Calculated properties

| Formula | Symmetry | Functional | Result |
|---|---|---|---|
| La3Mg3TlIn2 | P-62m | r²SCAN | In quadrupolar coupling magnitude 167 MHz; highest nuclear quadrupole resonance frequency of indium 27.8 MHz |
| CaScGa | P4/nmm | r²SCAN | absorptance averaged over the solar spectrum in the opaque limit 52 %; luminous transmittance of a 10 nm thick film 29 %; hyperbolic window width 0.00 eV; avg. Im ε_inter for λ from 800 to 2500 nm 21 |